Simulation summary

r2SCAN+U run on LiNiAsO4 [P2/c], (10-2) surface finished: surface ionization potential (IP) = 6.7 eV
DFT-r2SCAN run on BaPt [Fm-3m], (100) surface finished: surface ionization potential (IP) = 4.0 eV